Calculated properties

Task: estimate the DFT (r2SCAN) result for MgTiO2 (space group P63/mmc).
Answer: theoretical density 4.63 g/cc, decomposition energy ΔEd (compound minus competing phases) 53 meV/atom and cohesive energy 5.85 eV atom⁻¹

Task: estimate the DFT (r2SCAN) result for tetragonal BiAl2S4 (space group No. 126).
Answer: theoretical density 3.75 g/cc, decomposition energy ΔEd (compound minus competing phases) -41 meV/atom and cohesive energy 4.07 eV atom⁻¹

Task: estimate the r2SCAN+D3(BJ) result for rhombohedral NbSeS (space group No. 160) (m/n superlattice, m = 4, n = 4).
Answer: theoretical density 5.465 g/cc, mean nearest-neighbour (NN) spacing 2.535 Å, unit-cell parameter a 3.393 Å, lattice constant c 74.58 Å, average distance from Se to its 3 nearest neighbors 2.585 Å and average distance from S to its 3 nearest neighbors 2.487 Å

Q: What does DFT (r2SCAN) give for SnMo6S8 Chevrel phase?
A: The theoretical density is 5.57 g/cc.

Task: estimate the optB86b-vdW result for monoclinic Nb2PtTe6 (space group No. 12).
Answer: theoretical density 7.88 g/cc, decomposition energy ΔEd (compound minus competing phases) 45 meV/atom and density of states at the Fermi level 0.21 per eV per atom

Task: estimate the r2SCAN+U result for rhombohedral YMoO3 (space group No. 148).
Answer: theoretical density 5.80 g/cc and decomposition energy ΔEd (compound minus competing phases) 78 meV/atom